DFT results

CaMgCoF6 (P-31c) was studied in r²SCAN+U, where its max. phonon frequency equals 550 1/cm, its frequency of the uppermost LO branch as q → 0 equals 550 1/cm, its ⟨ωph⟩ equals 281 1/cm, its Debye temp. (from avg. phonon frequency) equals 539 K, its width of the widest forbidden frequency range between phonon bands equals 0 1/cm and its phonon zero-point energy EZP equals 52.2 meV atom⁻¹. Within DFT-r2SCAN, Mg2RuO4 (P4122) is found to have a max. phonon frequency of 724 1/cm, a frequency of the uppermost LO branch as q → 0 of 724 1/cm, a ⟨ωph⟩ of 396 1/cm, a Debye temp. (from avg. phonon frequency) of 760 K, a width of the widest forbidden frequency range between phonon bands of 0 1/cm and a phonon zero-point energy EZP of 73.7 meV atom⁻¹. Within r²SCAN+rVV10, Y3In3HfSe8 (R-3m) is found to have a max. phonon frequency of 230 1/cm, a frequency of the uppermost LO branch as q → 0 of 230 1/cm, a ⟨ωph⟩ of 117 1/cm, a Debye temp. (from avg. phonon frequency) of 225 K, a width of the widest forbidden frequency range between phonon bands of 0 1/cm and a phonon zero-point energy EZP of 21.8 meV atom⁻¹. Sm(SO4)(OH) (P21/c) was studied in DFT-r2SCAN, where its max. phonon frequency equals 3684 1/cm, its ⟨ωph⟩ equals 624 1/cm, its Debye temp. (from avg. phonon frequency) equals 1197 K, its width of the widest forbidden frequency range between phonon bands equals 2412 1/cm, its phonon zero-point energy EZP equals 116.0 meV atom⁻¹ and its cV(298 K) equals 0.472 J g⁻¹ K⁻¹. Zn3TeSe2 (Cc) was studied in r²SCAN+rVV10, where its max. phonon frequency equals 242 1/cm, its frequency of the uppermost LO branch as q → 0 equals 242 1/cm, its ⟨ωph⟩ equals 146 1/cm, its Debye temp. (from avg. phonon frequency) equals 281 K, its width of the widest forbidden frequency range between phonon bands equals 0 1/cm and its phonon zero-point energy EZP equals 27.2 meV atom⁻¹. Within DFT-r2SCAN, thiospinel Co2FeS4 (remark: may be too low, without LO-TO splitting) is found to have a max. phonon frequency of 399 1/cm. CaMg2SbN (P4/mmm) was studied in DFT-r2SCAN, where its max. phonon frequency equals 530 1/cm, its frequency of the uppermost LO branch as q → 0 equals 488 1/cm, its ⟨ωph⟩ equals 234 1/cm, its Debye temp. (from avg. phonon frequency) equals 449 K, its width of the widest forbidden frequency range between phonon bands equals 0 1/cm and its phonon zero-point energy EZP equals 43.5 meV atom⁻¹. Within r²SCAN+rVV10, CsSmMnSe3 (Cmcm) is found to have a max. phonon frequency of 261 1/cm, a frequency of the uppermost LO branch as q → 0 of 261 1/cm, a ⟨ωph⟩ of 122 1/cm, a Debye temp. (from avg. phonon frequency) of 234 K, a width of the widest forbidden frequency range between phonon bands of 9 1/cm and a phonon zero-point energy EZP of 22.6 meV atom⁻¹. NiCuSb2 (P-3m1) was studied in DFT-r2SCAN, where its max. phonon frequency equals 237 1/cm, its ⟨ωph⟩ equals 135 1/cm, its Debye temp. (from avg. phonon frequency) equals 260 K, its width of the widest forbidden frequency range between phonon bands equals 9 1/cm, its phonon zero-point energy EZP equals 25.2 meV atom⁻¹ and its cV(298 K) equals 0.262 J g⁻¹ K⁻¹. β-FeP4 (C2/c) was studied in DFT-r2SCAN, where its max. phonon frequency equals 542 1/cm, its frequency of the uppermost LO branch as q → 0 equals 534 1/cm, its ⟨ωph⟩ equals 340 1/cm, its Debye temp. (from avg. phonon frequency) equals 653 K, its width of the widest forbidden frequency range between phonon bands equals 0 1/cm and its phonon zero-point energy EZP equals 63.3 meV atom⁻¹. Within r²SCAN+rVV10, FeVSe2 (P-4m2) is found to have a max. phonon frequency of 343 1/cm, a ⟨ωph⟩ of 183 1/cm, a Debye temp. (from avg. phonon frequency) of 351 K, a width of the widest forbidden frequency range between phonon bands of 41 1/cm, a phonon zero-point energy EZP of 34.0 meV atom⁻¹ and a cV(298 K) of 0.349 J g⁻¹ K⁻¹. Within DFT-r2SCAN, Sc5SeS4 (R-3m) is found to have a max. phonon frequency of 335 1/cm, a ⟨ωph⟩ of 211 1/cm, a Debye temp. (from avg. phonon frequency) of 404 K, a width of the widest forbidden frequency range between phonon bands of 55 1/cm, a phonon zero-point energy EZP of 39.2 meV atom⁻¹ and a cV(298 K) of 0.524 J g⁻¹ K⁻¹.